First-principles data

r2SCAN gives AuPt4Mn3 (space group Pmmm) a N(EF) including spin-orbit coupling of 0.25 per eV per atom. r2SCAN predicts that Al3Zr2Hf2 (space group P6/mmm) has a N(EF) including spin-orbit coupling of 0.38 per eV per atom and a cohesive energy per atom with spin-orbit coupling (SOC) of 5.35 eV per atom. r2SCAN gives Al2ZnIr2NiHf3 (space group Amm2) a N(EF) including spin-orbit coupling of 0.56 per eV per atom and a cohesive energy per atom with spin-orbit coupling (SOC) of 5.72 eV per atom. r2SCAN gives SrMgAg2Au4 (space group R-3m) a N(EF) including spin-orbit coupling of 0.38 per eV per atom. r2SCAN predicts that In2AuBa3 (space group C2/c) has a N(EF) including spin-orbit coupling of 0.64 per eV per atom. r2SCAN predicts that Zn3Au5Ca4 (space group Pm) has a N(EF) including spin-orbit coupling of 0.49 per eV per atom. r2SCAN predicts that Ni7TaAs2 (space group I4/mmm) has a N(EF) including spin-orbit coupling of 0.56 per eV per atom. r²SCAN+rVV10 predicts that InLaSb2 (space group P4/mmm) has a N(EF) including spin-orbit coupling of 0.49 per eV per atom. r2SCAN predicts that NiAu2Sn4 (space group C2/m) has a N(EF) including spin-orbit coupling of 0.37 per eV per atom. r²SCAN+rVV10 predicts that AcLuSe2 (space group R-3m) has a N(EF) including spin-orbit coupling of 0.33 per eV per atom. r2SCAN gives SnTa4C2As (space group P-6m2) a N(EF) including spin-orbit coupling of 0.34 per eV per atom. r2SCAN predicts that ZnIr2Rh5 (space group I4/mmm) has a N(EF) including spin-orbit coupling of 1.08 per eV per atom and a cohesive energy per atom with spin-orbit coupling (SOC) of 5.16 eV per atom. r2SCAN gives InCoHf3 (space group P21/m) a N(EF) including spin-orbit coupling of 0.69 per eV per atom. r2SCAN predicts that Ba3Au2Ge4 (space group C2/m) has a N(EF) including spin-orbit coupling of 0.55 per eV per atom. r2SCAN gives Cu2PbK3F9 (space group P-3m1) a N(EF) including spin-orbit coupling of 0.12 per eV per atom. r2SCAN predicts that CoHf3B7 (space group Cmcm) has a N(EF) including spin-orbit coupling of 0.26 per eV per atom and a cohesive energy per atom with spin-orbit coupling (SOC) of 6.84 eV per atom. r2SCAN gives Yb2AmTaO6 (space group P21/c) a N(EF) including spin-orbit coupling of 1.18 per eV per atom. r2SCAN gives Cu2HfSc (space group Fm-3m) a N(EF) including spin-orbit coupling of 0.84 per eV per atom and a cohesive energy per atom with spin-orbit coupling (SOC) of 4.62 eV per atom. r²SCAN+rVV10 predicts that Pt2PdBa6 (space group P-31m) has a N(EF) including spin-orbit coupling of 0.47 per eV per atom. r2SCAN predicts that Cr2WV (space group F-43m) has a N(EF) including spin-orbit coupling of 0.77 per eV per atom and a cohesive energy per atom with spin-orbit coupling (SOC) of 4.70 eV per atom. r2SCAN predicts that SrAgAlSn2 (space group I-4m2) has a N(EF) including spin-orbit coupling of 0.29 per eV per atom. r2SCAN gives Au2AgCa8 (space group Cm) a N(EF) including spin-orbit coupling of 0.76 per eV per atom. r2SCAN gives PtPd2RhBa8 (space group Cmmm) a N(EF) including spin-orbit coupling of 0.45 per eV per atom. r2SCAN gives InIrRuSc (space group Pmmm) a N(EF) including spin-orbit coupling of 0.44 per eV per atom.